Computed values

We ran PBEsol with the coupling to phonons on Nb4MoGaAl2 in I4/mcm and found that its Sommerfeld constant γ is 30.51 mJ/(mol K²).